{"formula": "Ti3MnRh2Ga3", "sg": "P-62m", "xc": "r²SCAN", "convex hull distance ΔE_hull [meV per atom]": 69, "cohesive energy [eV per atom]": 4.68, "D(E_F) [per eV per atom]": 0.49, "γ_band [mJ/(mol K²)]": 10.44, "volumetric mass density [g/cm^3]": 7.86}
{"formula": "Sc12HfAl3", "sg": "P4/mmm", "xc": "r²SCAN", "convex hull distance ΔE_hull [meV per atom]": 59, "cohesive energy [eV per atom]": 4.25, "D(E_F) [per eV per atom]": 0.75, "γ_band [mJ/(mol K²)]": 28.3, "volumetric mass density [g/cm^3]": 3.69, "spin-orbit-corrected formation energy per atom [eV per atom]": -0.164}